Simulation summary

formula, space group, functional, result
ε-SnAg3, -, GGA-PBEsol, volume of the unit cell 145.3 Å³; number of formula units Z 2
AgRbTe, "P6_3/mmc, No. 194", r²SCAN+rVV10, unit cell volume (6 atoms) 200.3 Å³; volume per atom 33.39 Å³
Ga3ZnNi6, "P2_1/m, No. 11", r²SCAN, volume of the unit cell (Z = 2) 230.2 Å³; volume per atom 11.51 Å³
AlB3N3P, "P-6m2, No. 187", r²SCAN+rVV10, unit cell volume (8 atoms) 111.6 Å³; volume per atom 13.95 Å³